Simulation summary

cubic K2CoCl6 (Fm-3m, no. 225) | r2SCAN+U+rVV10 | density ρ: 2.76 g/cc | electronic DOS g(E_F): 0.732 per eV per atom
KTa3Te6 (C2/m) | optB86b-vdW | density ρ: 7.55 g/cc | electronic DOS g(E_F): 0.236 per eV per atom
cubic HfFeRh2 (Fm-3m, no. 225) | r2SCAN meta-GGA | density ρ: 12.03 g/cc | E_coh: 6.03 eV/atom | electronic DOS g(E_F): 1.033 per eV per atom
monoclinic HfS3 (P2_1/m, no. 11) | r2SCAN meta-GGA | density ρ: 5.38 g/cc | decomposition energy ΔE_d (compound minus competing phases): -18 meV/atom | E_coh: 5.18 eV/atom [experiment: density = 5.7 g/cm³]
monoclinic NaRuO2 (C2/m, no. 12) | r2SCAN meta-GGA | density ρ: 6.02 g/cc | decomposition energy ΔE_d (compound minus competing phases): 62 meV/atom | E_coh: 4.57 eV/atom | electronic DOS g(E_F): 0.11 per eV per atom
tetragonal BaCuVS4 (I-4, no. 82) | DFT (PBE) | density ρ: 3.90 g/cc | decomposition energy ΔE_d (compound minus competing phases): -37 meV/atom | E_coh: 4.44 eV/atom
rhombohedral NaLiNb2O6 (R3, no. 146) | r2SCAN+rVV10 | density ρ: 4.59 g/cc | decomposition energy ΔE_d (compound minus competing phases): 18 meV/atom | E_coh: 6.13 eV/atom
rhombohedral ZrSiC2 (R3m, no. 160) | DFT (PBEsol) | density ρ: 4.531 g/cc | mean nearest-neighbour distance: 1.969 angstrom | unit-cell parameter a: 3.284 angstrom | length of lattice vector c: 16.87 angstrom | avg. NN distance at the Zr site (4 neighbors): 2.142 angstrom
SrAgAs (P63/mmc) | DFT (PBE) | density ρ: 5.87 g/cc | decomposition energy ΔE_d (compound minus competing phases): -75 meV/atom | E_coh: 3.17 eV/atom | electronic DOS g(E_F): 0.005 per eV per atom
tetragonal Ta4CoSi (I422, no. 97) | r2SCAN meta-GGA | density ρ: 14.29 g/cc | decomposition energy ΔE_d (compound minus competing phases): -35 meV/atom | E_coh: 7.30 eV/atom | electronic DOS g(E_F): 0.95 per eV per atom
PtAsS (P213) | DFT (PBEsol) | density ρ: 9.59 g/cc | electronic DOS g(E_F): 0.55 per eV per atom
monoclinic CoVCl6 (C2, no. 5) | r2SCAN+U | density ρ: 2.76 g/cc | decomposition energy ΔE_d (compound minus competing phases): 22 meV/atom
trigonal CaMn2As2 (P-3m1, no. 164) | r2SCAN meta-GGA | density ρ: 4.62 g/cc | E_coh: 3.77 eV/atom
RhPb2 (I4/mmm) | DFT (PBE) | density ρ: 11.74 g/cc | decomposition energy ΔE_d (compound minus competing phases): 67 meV/atom | E_coh: 3.86 eV/atom | electronic DOS g(E_F): 0.83 per eV per atom
hexagonal ScMnGa (P-62m, no. 189) | r2SCAN meta-GGA | density ρ: 5.26 g/cc | E_coh: 3.86 eV/atom | electronic DOS g(E_F): 0.515 per eV per atom
orthorhombic K2PbO3 (Cmc2_1, no. 36) | r2SCAN meta-GGA | density ρ: 4.98 g/cc | decomposition energy ΔE_d (compound minus competing phases): 29 meV/atom | E_coh: 3.55 eV/atom